First-principles data

Calculations on inverse perovskite Ca3SnN with DFT-r2SCAN yield a conventional cell volume of 116.6 Å³, a number of atoms in the cell of 5 and a volume per atom of 23.32 Å³.